First-principles data

At the HSE06 with spin-orbit coupling level, Bi2MgI2 (P-3m1) shows a HSE06+SOC band gap of 0.00 eV and a HSE06 topological band gap of 0.00 eV.